Simulation summary

formula; symmetry; method; incompressibility [GPa]
Be4Se3S; I4mm, tetragonal; rVV10; 31
NbFeSn; F-43m; r²SCAN; 131